First-principles data

When Cu(H2PO2)2 (space group Pbca) is calculated with r²SCAN+rVV10, the antiferromagnetic-to-paramagnetic transition temperature is 5.4 K, the mean-field ordering temperature is 9.6 K, the paramagnetic Curie–Weiss temperature is 8.2 K, the magnon bandwidth is 11 meV, the maximum spin-wave velocity is 0.48 km/s and the lowest magnon velocity is 0.39 km/s.

When Na2LaRuO6 (sodium lanthanum ruthenium oxide) (space group Fm-3m) is calculated with GGA-PBEsol (remark: without LO-TO splitting), the highest optical phonon frequency at Γ is 814 cm-1.